With r²SCAN, we obtain for L12 CoNi3 a Vzz at the Co nucleus of 0.00 ×10²¹ V/m², a Vzz at the Ni nucleus of 1.44 ×10²¹ V/m², a η of the EFG at Ni of 0.00, a Ni quadrupolar coupling constant CQ (absolute value) of 5.66 MHz and a highest zero-field quadrupole resonance frequency of the Ni nuclei of 2.83 MHz.
Calculations on Ba2Sc2Bi2As (space group I4/mmm, No. 139) with r²SCAN+rVV10 yield a Vzz at the As nucleus of 6.02 ×10²¹ V/m², a η of the EFG at As of 0.00, an As quadrupolar coupling constant CQ (absolute value) of 45.3 MHz and a highest zero-field quadrupole resonance frequency of the As nuclei of 22.6 MHz.
Calculations on Ti2Fe3Al (space group P4/mmm, No. 123) with r²SCAN yield a Vzz at the Ti nucleus of 0.27 ×10²¹ V/m², a η of the EFG at Ti of 0.00, a Ti quadrupolar coupling constant CQ (absolute value) of 1.59 MHz, a highest zero-field quadrupole resonance frequency of the Ti nuclei of 0.340 MHz, a Vzz at the Al nucleus of -1.06 ×10²¹ V/m² and a η of the EFG at Al of 0.00.
With r²SCAN, we obtain for Y3ScO (space group Pm-3m) a Vzz at the Y nucleus of -5.60 ×10²¹ V/m², a η of the EFG at Y of 0.00, a Vzz at the Sc nucleus of -0.11 ×10²¹ V/m², a η of the EFG at Sc of 0.00, a Sc quadrupolar coupling constant CQ (absolute value) of 0.581 MHz and a highest zero-field quadrupole resonance frequency of the Sc nuclei of 0.125 MHz.
Calculations on Cs3RbV2Br9 (space group C2/m, No. 12) with r²SCAN+U+rVV10 yield a Vzz at the Rb nucleus of -3.13 ×10²¹ V/m², a η of the EFG at Rb of 0.13, a Rb quadrupolar coupling constant CQ (absolute value) of 10.1 MHz, a highest zero-field quadrupole resonance frequency of the Rb nuclei of 5.07 MHz, a Vzz at the V nucleus of -3.54 ×10²¹ V/m² and a η of the EFG at V of 0.15.
With r²SCAN+rVV10, we obtain for Pd(BF4)F (space group C2/c, No. 15) a Vzz at the B nucleus of -1.03 ×10²¹ V/m², a η of the EFG at B of 0.78, a B quadrupolar coupling constant CQ (absolute value) of 1.01 MHz and a highest zero-field quadrupole resonance frequency of the B nuclei of 0.554 MHz.
Calculations on V2Mo2Al3 (space group R-3m) with r²SCAN yield a Vzz at the V nucleus of -1.00 ×10²¹ V/m², a η of the EFG at V of 0.00, a V quadrupolar coupling constant CQ (absolute value) of 1.26 MHz, a highest zero-field quadrupole resonance frequency of the V nuclei of 0.270 MHz, a Vzz at the Mo nucleus of -0.86 ×10²¹ V/m² and a η of the EFG at Mo of 0.00.
With r²SCAN, we obtain for CsK4Pd3F12 (space group Im-3) a Vzz at the Cs nucleus of 0.00 ×10²¹ V/m², a Vzz at the K nucleus of 2.06 ×10²¹ V/m², a η of the EFG at K of 0.00, a K quadrupolar coupling constant CQ (absolute value) of 3.01 MHz, a highest zero-field quadrupole resonance frequency of the K nuclei of 1.50 MHz and a Vzz at the F nucleus of 15.2 ×10²¹ V/m².
With r²SCAN, we obtain for Hf9Re4Si (space group P63/mmc, No. 194) a Vzz at the Si nucleus of -1.88 ×10²¹ V/m² and a η of the EFG at Si of 0.00.
Calculations on MnBPO4(OH)2 (space group P3221) with r²SCAN+U yield a Vzz at the B nucleus of -0.35 ×10²¹ V/m², a η of the EFG at B of 0.83, a B quadrupolar coupling constant CQ (absolute value) of 0.346 MHz, a highest zero-field quadrupole resonance frequency of the B nuclei of 0.192 MHz, a Vzz at the P nucleus of -2.13 ×10²¹ V/m² and a η of the EFG at P of 0.58.
With r²SCAN, we obtain for La2Pt6AlGe (space group C2/m, No. 12) a Vzz at the La nucleus of -2.54 ×10²¹ V/m², a η of the EFG at La of 0.18, a La quadrupolar coupling constant CQ (absolute value) of 12.6 MHz, a highest zero-field quadrupole resonance frequency of the La nuclei of 2.70 MHz, a Vzz at the Al nucleus of -3.63 ×10²¹ V/m² and a η of the EFG at Al of 0.18.
Calculations on Sc4FeIn (space group C2/c) with r²SCAN yield a Vzz at the Fe nucleus of -3.51 ×10²¹ V/m², a η of the EFG at Fe of 0.03, a Vzz at the In nucleus of 8.71 ×10²¹ V/m², a η of the EFG at In of 0.79, an In quadrupolar coupling constant CQ (absolute value) of 163 MHz and a highest zero-field quadrupole resonance frequency of the In nuclei of 25.7 MHz.